First-principles data

Ge3Sb2O9 in P63/m, chlorine replacing oxygen (Cl_O), site 12i at 0.1 0.43 0.1 / r2SCAN+rVV10 with HSE06 band edges / (1+/1-) transition level above the valence band 2.27 eV / (1+/1-) transition level below the conduction band 2.21 eV
Cs5H2F3 in C2/m / r2SCAN+rVV10 / EFG tensor eigenvalue Vzz for H 0.00 ×10²¹ V/m²
Nb5Rh4Au in P4/mmm / DFT (r2SCAN) / ε1 at 633 nm -3.6 / absorptive part ε2 of the complex permittivity for 633 nm light 32
BaSrSi4O4N4 in P1 / DFT (r2SCAN) / elastic tensor component C44 27.0 GPa / elastic tensor component C55 34.9 GPa / elastic tensor component C66 82.7 GPa / elastic tensor component C14 25.1 GPa / elastic tensor component C15 24.9 GPa / elastic tensor component C16 -10.7 GPa
CaLaPdGe2 in C2/m / DFT (r2SCAN) / interband ε2 at 0.5 eV 34 / interband ε2 at 0.75 eV 21 / interband ε2 at 1 eV 21 / interband ε2 at 1.25 eV 21 / interband ε2 at 1.5 eV 18 / interband ε2 at 2 eV 15
BaBeAsH in P4/nmm / r2SCAN shifted to the HSE06 gap / refractive index perpendicular to the c axis at 589 nm 3.11 / refractive index for 589 nm light polarised parallel to the c-axis 2.95
Nd3FeO6 in Cmc21 / r2SCAN+U / ΔHf -3.25 eV/atom
LaGa2Al4 (100) surface in Cmmm, 4.2 Å film / hybrid DFT (HSE06) (remark: doubtful: it includes the strain energy of another functional's geometry) / surface energy γ 0.92 J/m2
CsAuUTe3 in Cmcm / hybrid DFT (HSE06) / calculated Eg^dir 1.49 eV
Ti2Ga5 (131) surface in Cmcm / DFT (r2SCAN) (remark: perhaps lowered by a distortion) / surface energy γ 1.42 J/m2
perovskite potassium magnesium fluoride / r2SCAN+rVV10 / length of lattice vector a 3.962 Å; vs expt.: a = 3.973 Å (perovskite)
Cr2MnGaN in Pmm2 / DFT (r2SCAN) / volume scaling exponent of the magnetic moment 1.17 / bulk modulus 109 GPa
Ti6TaAl5 in Cmmm / DFT (r2SCAN) / unscreened Drude ħω_p 2.06 eV / lowest bare plasma energy over all polarisations 1.98 eV / ħω of the lowest plasmon 17.00 eV / localized surface plasmon resonance quality factor −ε1/ε2 at 633 nm 0.01 / fraction of incident sunlight absorbed by an opaque specimen 42 % / fraction of daylight transmitted by a 10-nm-thick film 19 %
MgTiF6 (magnesium hexafluorotitanate) in R-3 / DFT (r2SCAN) / lattice vibrational free energy at 50 K 59 meV per atom / lattice vibrational free energy at 100 K 57 meV per atom / lattice vibrational free energy at 200 K 46 meV per atom / lattice vibrational free energy at 298 K 28 meV per atom / lattice vibrational free energy at 600 K -67 meV per atom / lattice vibrational free energy at 1000 K -249 meV per atom
SnF4 in I4/mmm, Sb on Sn's site / r2SCAN+rVV10 with HSE06 band edges / ZPL position for hole capture by a center of charge 0 4.53 eV / Franck–Condon shift for hole capture at charge 0 1.66 eV / average phonon energy for hole capture in charge state 0 68 meV / Huang–Rhys factor (lower bound) for hole capture in the 0 charge state 24.5 / ΔEb (classical, nonradiative hole capture, q = 0) 1.24 eV / vertical emission energy for radiative hole capture by the 0 state 2.87 eV
Pnma Sb2Se3(100)/F-43m AlAs(110) junction / r2SCAN+rVV10 / ideal work of separation 0.429 J/m2 / minimum distance across the interface d_min 2.54 Å / interface dipole Δ -0.720 eV
PbCu2O4 in I41/a / a test of r2SCAN's magnetic order (no splitting calculated) / HSE06-calculated average altermagnetic (AM) splitting of opposite-spin bands 0.000 eV
monoclinic Cu6Sn5 / vdW-DF2 / C33 72.9 GPa / C44 12.7 GPa / C66 20.1 GPa
Zn2FeCr3O8 in R-3m / r2SCAN+U / mean phonon frequency ⟨ω⟩ for Zn atoms 189 1/cm / mean phonon frequency ⟨ω⟩ for Fe atoms 252 1/cm / mean phonon frequency ⟨ω⟩ for Cr atoms 321 1/cm / mean phonon frequency ⟨ω⟩ for O atoms 482 1/cm
Sr5Mo3O12 in P21/c / DFT (r2SCAN) / ΔHf -2.68 eV/atom
Ag4CdSi2S7 in Cc, sulfur on the cadmium site (S_Cd) / r2SCAN with HSE06 band edges / number of unpaired electrons in the 0 charge state 0.00 / number of unpaired electrons in the -1 charge state 1 / number of unpaired electrons in the -2 charge state 0.00
CaY2Cu (110) surface in P4/mmm, 12.4 Å film / hybrid DFT (HSE06) (remark: doubtful: it includes the strain energy of another functional's geometry) / surface energy γ 0.79 J/m2
As2SeS2 in P21/c / r2SCAN+rVV10 shifted to the HSE06 gap / refractive index at 589 nm nearly normal to the bc plane 2.96 / index of refraction for b-polarized light (589 nm) 3.37 / refractive index at 3° from [001] at a wavelength of 589 nm 3.51; vs expt.: As2SeS2 (amorphous): refractive index = 2.55 (at 1550 nm)
CuAlSiTe4 in I-4, -3% biaxial strain in the (001) plane / WC / calculated Eg (direct) 1.373 eV
CoTaTe5 in Cmcm / r2SCAN+rVV10 / average net Bader charge per Co atom 0.10 e / average net Bader charge per Ta atom 1.35 e / average net Bader charge per Te atom -0.29 e
WMoTeSe3 in P-6m2 / r2SCAN+rVV10 and r2SCAN / elastic tensor component C11 180 GPa / elastic tensor component C12 40.3 GPa / elastic tensor component C13 11.1 GPa / elastic tensor component C33 47.2 GPa / elastic tensor component C44 16.3 GPa
BaMg3(CO3)4 in R32, at 600 K / DFT (r2SCAN) / lattice thermal conductivity along the a axis within a single 100 nm grain 1.6 W/m-K / κL ∥ b (within one 100 nm grain) 1.6 W/m-K / lattice contribution to the thermal conductivity along c within one grain of size 100 nm 1.2 W/m-K
Rb2Si4O9 in P63/m / DFT (r2SCAN) / me* 0.44 m₀
Cs3Y3ThTe8 in R-3m / r2SCAN+rVV10 / average net Bader charge per Cs atom 0.78 e / average net Bader charge per Y atom 1.88 e / average net Bader charge per Th atom 2.07 e / average net Bader charge per Te atom -1.25 e
2H-niobium ditelluride (0001) surface / r2SCAN+rVV10 / surface energy γ 0.19 J/m2
MnNi5 in P-62m / DFT (r2SCAN) / magnetic moment 1.15 μB/atom
PdTe/BP(001) stack / DFT (r2SCAN) / interfacial energy 0.72 J/m2